First-principles data

r2SCAN predicts that Ru₂SnY₂ [C2/c, no. 15] has a mean interband ε2 from 800 to 2500 nm of 34. PET-OMat-S (machine-learned potential) predicts that Li₄N₂Zn [R3̄m, no. 166] has an elastic constant C44 of 43.39 GPa, a Poisson's ratio (Hill average) of 0.220, a longitudinal speed of sound in a polycrystal of 6.844 km/s, a transverse speed of sound in a polycrystal of 4.100 km/s and an elastic Debye temperature of 617.2 K. r2SCAN gives AlNbO₄ [P2/c, no. 13] an electrons per atom (filled shells, Al 3p) of 0.6, a band centre from the valence band top (filled shells, Al 3p) of -4.01 eV, an electrons per atom (filled shells, Nb 4d) of 2.5, a band centre from the valence band top (filled shells, Nb 4d) of -3.80 eV, an electrons per atom (filled shells, O 2p) of 5.0 and a band centre from the valence band top (filled shells, O 2p) of -2.52 eV. r2SCAN gives CLa₂MgRu [P4/mmm, no. 123] a colour CIELAB (L*) of 78, a colour CIELAB (a*) of -2, a colour CIELAB (b*) of 5 and a colour CIELAB (C*) of 5. r2SCAN+rVV10 predicts that AsO₂ [Pnma, no. 62] has a shear modulus of 22.9 GPa, a Young's modulus of 58.7 GPa, a Poisson ratio of 0.28, a density of 4.42 g/cm³, a hydrostatic bulk modulus of 36.2 GPa and a universal anisotropy index of 2.0. r2SCAN+rVV10 predicts that AgNaTe₃Zr [P2₁/m, no. 11] has a hole mass (along b) of 0.20 m_e, a hole mass (at 16° from [101]) of 1.3 m_e and a hole mass (at 3° from [10−1]) of 4.2 m_e. r2SCAN predicts that GaGeSr [P6₃/mmc, no. 194] has a shear modulus of 40 GPa and a Young's modulus of 95 GPa. r2SCAN predicts that Sc2PtSn [P21/m] has an elastic constant (C46) of 2.7 GPa. r2SCAN gives Co₄Ge₄Hf₂Sc [Immm, no. 71] a density of 9.49 g/cm³. r2SCAN+rVV10 with HSE06 band edges gives a cubic Si (110)/rhombohedral RbSmO₂ (101̄4) junction (remark: 4f levels left out) a valence offset (film less substrate) of 2.69 eV and a conduction offset (film less substrate) of -1.08 eV. r2SCAN predicts that C₁₃H₁₂N₂O₂ [Cc, no. 9] has a r2SCAN gap without the coupling of 2.96 eV. r2SCAN+rVV10 predicts that AuAlS2 [R-3m] has a mean electron mass of 0.31 electron masses. r2SCAN gives PtSnYb [P6̄2m, no. 189] a states at the Fermi level of 1.10 per eV per atom. HSE06 gives interstitial O paired with B on the Si site (Oᵢ–B_Si) in β-N₄Si₃ [P6₃/m, no. 176] (remark: the host may rearrange around B_Si–O_i(-3); B_Si–O_i can rearrange into a lower defect) a net spin moment (charge -3) of 0 μB. r2SCAN with HSE06 band edges predicts that Er on the Ba site (ErBa) in Ba₄O₈RhSb [Cmmm, no. 65] (site 4i at 0 0.35 0, in the growth that favours it most) (remark: further charges may be stable) has a formation energy with Fermi level in mid gap of 2.47 eV. r2SCAN+rVV10 gives C18H14Te [C2/c] an energy above hull of 285 meV/atom, a cohesive energy of 5.12 eV/atom, a density of 1.75 g/cm³ and a formation energy with spin-orbit coupling of 0.149 eV/atom. r2SCAN predicts that the Ga₂GeLaPt(001) surface [I4mm, no. 107] (outermost layer a half layer of La, subsurface Ge) has a work function of 3.12 eV. Eliashberg theory (on r2SCAN's linear response, with PBEsol's spin-orbit correction) predicts that AgSb₃ [R3̄m, no. 166] has a Sommerfeld coefficient γ in r2SCAN, with any correction for spin-orbit coupling of 9.32 mJ/(mol K²), a superconducting temperature by anisotropic Eliashberg theory in r2SCAN, with any correction for spin-orbit coupling of 5.6 K, an electron-phonon coupling λ of 1.03, a superconducting temperature by isotropic Eliashberg theory in r2SCAN, with any correction for spin-orbit coupling of 5.5 K, a spread of the superconducting gap over the Fermi surface in r2SCAN, with any correction for spin-orbit coupling of 25 % and a London penetration depth without defects in r2SCAN, with any correction for spin-orbit coupling of 38 nm. r2SCAN with HSE06 band edges gives Mn₃Ni/a-ZrO₂ (remark: a learned potential made the glass; doubtful) a hole barrier of 3.628 eV. r2SCAN+rVV10 gives CdI₂O₂Pb₂ [C2/m, no. 12] a net moment of 0.00 μB per atom. r2SCAN gives Ba₂GaIr₂ [C2/c, no. 15] an absorption of a small sphere in water (400 to 700 nm) of 13 μm²/μm³ and an absorption of a small sphere in water (700 to 1350 nm) of 4.8 μm²/μm³. r2SCAN predicts that interstitial F paired with a substitutional Sb impurity (Fᵢ–Sb_Si) in c-Si has a binding energy (positive if they attract) (Sb_Si(+1) + F_i(+1) → Sb_Si–F_i(+2)) of -0.45 eV and a binding energy (positive if they attract) (Sb_Si(+1) + F_i(-1) → Sb_Si–F_i(0)) of 0.74 eV. r2SCAN+rVV10 with HSE06 band edges gives the MgTiO₃ (101̄4)–V (110) interface an electron barrier of 0.878 eV. BEEF-vdW gives PtSSb [P2₁3, no. 198] a density of states within about 0.4 eV of the Fermi level of 0.434 states/eV per atom.